Within DD-RSH-CAM, the Va_P defect in cadmium phosphide (CdP₂) (space group Pna2₁) (Wyck. 4a, frac. coords. 0.01 0.73 0.15) is found to have a (+/0) CTL above the VBM of 1.12 eV, a (+/0) CTL below the CBM of 1.04 eV, a (0/-) CTL above the VBM of 1.17 eV, a (0/-) CTL below the CBM of 1.00 eV, a (-/2-) CTL above the VBM of 2.06 eV and a (-/2-) CTL below the CBM of 0.11 eV.
Within r²SCAN, the Ni-Rh-Cu compound Ni₂RhCu (space group I4/mmm) is found to have a modulus of rigidity of 86.8 GPa, a Young's modulus (Y) of 229 GPa, a Poisson's ratio (μ) of 0.32, a mass per unit volume of 10.1 g/cm³, an incompressibility K of 211 GPa and an A_U of 1.0.
a hexagonal MoTe₂(0001)/tetragonal CuAlS₂(101) junction was studied in r2SCAN+rVV10, where its interfacial work of separation equals 0.27 J/m^2, its minimum interfacial distance equals 2.64 Å and its interfacial dipole equals -0.44 eV.
Within r²SCAN, Sc5GeTe4 (space group I4/m) is found to have a formation enthalpy of -1.27 eV/atom.
Within r2SCAN+rVV10, an orthorhombic NiFe₂O₄(100) [spinel (110)]/half-Heusler LiAlSi(110) junction is found to have an interfacial work of separation of 2.31 J/m^2, a minimum interfacial distance of 1.79 Å and an interfacial dipole of 1.35 eV.
A dilute Al solute in HfRhGa (space group P-62m) was studied in r²SCAN (remark: it replaces Ga; with a chemical potential of -0.73 eV for the replaced atom), where its solution enthalpy referenced to the pure solute element equals -0.82 eV.
Within r²SCAN, the Sc-Ag-Zn compound Sc₄Ag₃Zn (space group P4/mmm) is found to have a Sc 3d orbital occupancy per atom of 1.9, an occupied Sc 3d band center relative to the Fermi level of -1.70 eV, an Ag 4d orbital occupancy per atom of 9.7, an occupied Ag 4d band center relative to the Fermi level of -5.38 eV, a Zn 3d orbital occupancy per atom of 9.9 and an occupied Zn 3d band center relative to the Fermi level of -7.23 eV.
magnesium zinc sulfide (MgZn₂S₃) (space group Cmc2₁) was studied in HSEsol, where its calculated band gap equals 3.76 eV.